Computed values

Crystal; Symmetry; Case; Functional; Remark; Result
NbV2As; Cmcm, orthorhombic; -; r²SCAN; -; near-Fermi-level density of states (DOS, window half-width ≈ 0.2 eV) 0.615 states/eV per atom
Hf2AlN MAX phase; P63/mmc, hexagonal; -; r²SCAN+rVV10; -; near-Fermi-level density of states (DOS, window half-width ≈ 0.2 eV) 0.331 states/eV per atom
ordered Y2Mg0.5Zn0.5; P4/mmm, tetragonal; -; OFR2; -; near-Fermi-level density of states (DOS, window half-width ≈ 0.2 eV) 1.359 states/eV per atom
Pd3Sn; Pmmn, orthorhombic; -; PBEsol; -; near-Fermi-level density of states (DOS, window half-width ≈ 0.2 eV) 0.378 states/eV per atom
Mg2GaAl2; P2/m, monoclinic; -; LDA; -; near-Fermi-level density of states (DOS, window half-width ≈ 0.2 eV) 0.365 states/eV per atom
Cu5PdNi2; I4/mmm, tetragonal; -; HSE06; -; "near-Fermi-level density of states (DOS, window half-width ≈ 0.2 eV) 0.309 states/eV per atom; isotropic shear modulus μ (Hill approximation) 54.58 GPa; modulus of elasticity (Hill average) 146.3 GPa; c11 197.0 GPa; c12 125.5 GPa; c13 135.8 GPa"
Lu2S; P4/nmm; -; HSE06; -; near-Fermi-level density of states (DOS, window half-width ≈ 0.2 eV) 0.469 states/eV per atom
RuNb3; P21/m, monoclinic; -; r²SCAN; -; near-Fermi-level density of states (DOS, window half-width ≈ 0.2 eV) 0.624 states/eV per atom
Ge2Te3; R-3m; (11-20) surface, 10.1 Å film; WC; -; near-Fermi-level density of states (DOS, window half-width ≈ 0.2 eV) 0.439 states/eV per atom
ScHf3N4; Pm-3m, cubic; -; OFR2; -; near-Fermi-level density of states (DOS, window half-width ≈ 0.2 eV) 0.266 states/eV per atom
CoAl5; P-3m1, trigonal; -; MS-PBEl; -; "near-Fermi-level density of states (DOS, window half-width ≈ 0.2 eV) 0.426 states/eV per atom; spin polarization ratio near the Fermi energy -23.11 %; maximum local spin moment 0.863 Bohr magnetons"
CuZn3Te4; P-43m, cubic; biaxially strained by -2% in the (110) plane; HSE06; doubtful: the k-mesh, or the interpolation on it, may be too coarse; near-Fermi-level density of states (DOS, window half-width ≈ 0.2 eV) 0.384 states/eV per atom
V2ReS6; Cm, monoclinic; ε_[010] = -0.75%, uniaxial; HSEsol+SOC; -; near-Fermi-level density of states (DOS, window half-width ≈ 0.2 eV) 0.303 states/eV per atom
PdPtBr6; R-3, rhombohedral; -; r²SCAN+rVV10+SOC; -; near-Fermi-level density of states (DOS, window half-width ≈ 0.2 eV) 0.748 states/eV per atom
ZrVNi2Ge4; P4mm, tetragonal; using the ZrTiNi2Ge4 cell parameters; HSE06; -; "near-Fermi-level density of states (DOS, window half-width ≈ 0.2 eV) 0.331 states/eV per atom; spin polarization ratio near the Fermi energy 18.96 %; maximum local spin moment 1.933 Bohr magnetons"
NiCo4Ge2; R-3m; -1.5% biaxial strain in the (0001) plane; PBEsol; -; "near-Fermi-level density of states (DOS, window half-width ≈ 0.2 eV) 1.017 states/eV per atom; spin polarization ratio near the Fermi energy -27.85 %; maximum local spin moment 0.570 Bohr magnetons; strain energy per atom 7.472 meV per atom; mean biaxial stress (tension positive) -6.942 GPa"
Ca2IrInN; P4/mmm; -; PBEsol+SOC; -; near-Fermi-level density of states (DOS, window half-width ≈ 0.2 eV) 0.499 states/eV per atom
Al2PtPd; P4/mmm, tetragonal; using the Mg2PtPd cell parameters; TM; -; "near-Fermi-level density of states (DOS, window half-width ≈ 0.2 eV) 0.417 states/eV per atom; Fermi-surface average of vF 6.661 10⁵ m/s"
Zr2VFe3; R-3m, rhombohedral; at a pressure of 4 GPa; r²SCAN; doubtful; "near-Fermi-level density of states (DOS, window half-width ≈ 0.2 eV) 0.745 states/eV per atom; spin polarization ratio near the Fermi energy 25.38 %; maximum local spin moment 2.318 Bohr magnetons"
Fe2CoPd; I4/mmm, tetragonal; using the Fe2CoNi cell parameters; vdW-DF2; -; "near-Fermi-level density of states (DOS, window half-width ≈ 0.2 eV) 1.001 states/eV per atom; Fermi-surface average of vF 2.916 10⁵ m/s; spin polarization ratio near the Fermi energy -46.92 %; maximum local spin moment 2.620 Bohr magnetons"
In2AlSe4; I-4; -; MGGAC; -; near-Fermi-level density of states (DOS, window half-width ≈ 0.2 eV) 0.349 states/eV per atom
Nb2CSb; R-3m; (11-20) surface, 6.5 Å film; BLYP; -; near-Fermi-level density of states (DOS, window half-width ≈ 0.2 eV) 0.871 states/eV per atom
MgHfGa6; P4/mmm, tetragonal; -; PBEsol; -; "near-Fermi-level density of states (DOS, window half-width ≈ 0.2 eV) 0.349 states/eV per atom; isotropic shear modulus μ (Hill approximation) 35.79 GPa; modulus of elasticity (Hill average) 93.69 GPa; c11 132.2 GPa; c12 55.76 GPa; c13 55.48 GPa"
SrZn2Bi2; P-3m1, trigonal; -; PBEsol; -; "near-Fermi-level density of states (DOS, window half-width ≈ 0.2 eV) 0.077 states/eV per atom; c11 73.18 GPa; c12 29.16 GPa; c13 25.51 GPa; c33 61.11 GPa; c44 -10.90 GPa"